First-principles data

When GaIrTi (space group P6₃/mmc, #194) is calculated with r2SCAN+rVV10, the field gradient Vzz at Ga is 6.78 10²¹ V/m², the asymmetry η of the gradient at Ga is 0.00, the quadrupole resonance frequency of ⁶⁹Ga is 14.01 MHz and the quadrupole coupling of ⁶⁹Ga is 28.02 MHz.